Calculations on LaZnSb (P63/mmc) with PET-MAD-S 1.6 (machine-learned potential) (remark: doubtful: it relaxed to a cell whose proportions differ from the given one's by over 8%) yield an average volume per atom of 26.0 A^3/atom.